Simulation summary

Formula & Symmetry & Method & Remark & Net moment [μB/formula unit] \\
\hline
orthorhombic Lu₂RhIr & Amm2, orthorhombic & r2SCAN & - & 0.00 \\
tetragonal V₅Ge₃ & I4/mcm, tetragonal & LDA & - & 0.00 \\
tetragonal FePtNi₆ & P4/mmm, tetragonal & LAK & - & 8.17 \\
monoclinic LiMnF₄ & P2₁/c, monoclinic & PBE & - & 0.00 \\
rhombohedral RuInF₆ & R3̄m, rhombohedral & PBEsol+SOC & not the ground state & 2.98 \\
trigonal NbVS₂Se₂ & P3̄m1, trigonal & rVV10 & another spin order may be lower & 0.81 \\
Ni2CoSn & F-43m & SCAN & another spin order may be lower & 2.13 \\
orthorhombic Ti₃VIn₂ & Amm2, orthorhombic & PBEsol & - & 0.15 \\
monoclinic Na₂Pb(C₂O₄)₂ & C2/c, monoclinic & r2SCAN & - & 0.00 \\
BiSbTeSe2 & R3m & HSE06+D3 & - & 0.00 \\
triclinic Li₅Sc₆Cu₆BeGa₄Al & P1, triclinic & r2SCAN & - & 0.00 \\
tetragonal CaTiPt & P4/nmm, tetragonal & r2SCAN & - & 0.00 \\
NaAl3Ti2O9 & P-3 & r2SCAN & - & 0.00 \\
orthorhombic KBr₃ & Pnma, orthorhombic & r2SCAN & - & 0.00 \\
monoclinic Ca₂RhGeO₆ & P2₁/c, monoclinic & r2SCAN & - & 0.00 \\
PdCr2Se4 & C2/m & r2SCAN+rVV10 & - & 0.00 \\